Computed values

orthorhombic Li2GeSe2Te (No. 44), +3% equibiaxial strain in (001), other strain components zero | GGA-PBEsol | lowest optical phonon at the zone centre (negative if imaginary) 56.43 cm⁻¹
Ga5P4Bi (R3m) | r²SCAN | lowest optical phonon at the zone centre (negative if imaginary) 31.39 cm⁻¹
tetragonal WPt6Ga (No. 123) | PET-OMat-S (machine-learned potential) | lowest optical phonon at the zone centre (negative if imaginary) 67.74 cm⁻¹
trigonal Hf3Zr2S6Se4 (No. 156) | rVV10 | lowest optical phonon at the zone centre (negative if imaginary) 13.05 cm⁻¹
Pt3CuAl2 (P3m1) | GGA-PBEsol | lowest optical phonon at the zone centre (negative if imaginary) 34.39 cm⁻¹
tetragonal MgSc2ZrN4 (No. 121) | r2SCAN+D3(BJ)-ATM | lowest optical phonon at the zone centre (negative if imaginary) 224.5 cm⁻¹ | mean electronic relative permittivity 5.932 | long-wavelength refractive index (mean over directions) 2.436 | birefringence (extraordinary less ordinary index) 0.053
zinc-blende ZnSe (F-43m), -0.5% uniaxial strain along [110] | GGA-PBEsol | lowest optical phonon at the zone centre (negative if imaginary) 209.8 cm⁻¹ | mean lattice thermal conductivity at 300 K 19.55 W/(m K) | mean lattice thermal conductivity at 300 K with a single isotope of each element 20.59 W/(m K); vs observed: unstrained ZnSe (F-43m): thermal conductivity 0.19 W/(cm K) (298 K)
rhombohedral Cl (elemental chlorine) (No. 166) | DFT-LDA | lowest optical phonon at the zone centre (negative if imaginary) -58.45 cm⁻¹